magnesium sulfide (MgS) (space group F-43m, cubic) / a calculation of effective masses (r²SCAN on HSE06's structure, without spin-orbit coupling) / electron density-of-states effective mass: 0.28 m_0 / m*_DOS,h: 6.20 m_0 / ⟨mh*⟩: 1.58 m_0 / minimum interband spacing to the next-higher band over near-edge electron states: 4.28 eV / electron effective mass in the lightest direction: 0.28 m_0 / heaviest principal electron mass: 0.28 m_0